CuNb (P63/mmc) by GGA-PBE → cell volume V (Z = 2) 66.55 Å³
AlGa2BP4 (P-42m) by GGA-PBEsol → cell volume V (8 atoms) 142.2 Å³